Simulation summary

Mn3MgY4O12 in P-1, #2
functional: r2SCAN with spin–orbit coupling
spin magnetization: 0.58 T

Co2Cr3N in P4132, #213
functional: r2SCAN with spin–orbit coupling
spin magnetization: 0.92 T

VHfSe4 in C2/m, #12
functional: r2SCAN with spin–orbit coupling
spin magnetization: 0.10 T

VMn2O6 in P42/mnm, #136
functional: r2SCAN with spin–orbit coupling
spin magnetization: 0.95 T